At the r2SCAN+rVV10 level, Ga2S3 (space group P-3m1) shows a net moment of 0.00 μB/formula unit.

According to r2SCAN, VFe4Ni3 (space group No. 71) has a net moment of 10.90 μB/formula unit.

At the PBE level, BaMnSb2 (space group No. 139) shows a net moment of 0.00 μB/formula unit.

At the r2SCAN+rVV10 level, CsAuS3 (space group P21/m) shows a net moment of 0.00 μB/formula unit.

According to r2SCAN+rVV10, HfCoAs (space group No. 62) has a net moment of 0.00 μB/formula unit.

According to r2SCAN, ZrIrBe (space group P-62m) has a net moment of 0.00 μB/formula unit.

According to r2SCAN, WRu15Si16 (space group No. 225) has a net moment of 0.00 μB/formula unit.

At the r2SCAN level, CaZnSi (space group No. 216) shows a net moment of 0.00 μB/formula unit.

According to r2SCAN+U, Na32Mn7GaO32 (space group No. 1) (remark: the magnetic order is undecided) has a net moment of 20.00 μB/formula unit.

According to optB86b-vdW, YSbTe4 (space group No. 49) has a net moment of 0.00 μB/formula unit.

At the r2SCAN level, La3ZnIn (space group No. 63) shows a net moment of 1.32 μB/formula unit.

At the r2SCAN level, PaPu2O8 (space group P1) shows a net moment of 5.00 μB/formula unit.